At the r2SCAN meta-GGA level, phase III potassium nitrate shows a volume of the conventional unit cell (hexagonal axes, Z = 3) of 226.8 Å³.

According to optB88-vdW, CaPbSeS (P4mm) has a unit-cell volume of 218.0 Å³ and a number of formula units Z of 2.

At the DFT (PBEsol) level, rock-salt CdTe (Fm-3m) shows a unit cell volume of 214.4 Å³ and a number of formula units Z of 4.

According to r2SCAN meta-GGA, CaIn₂P₂ (P6₃/mmc) has a volume of the conventional unit cell (Z = 2) of 248.1 Å³.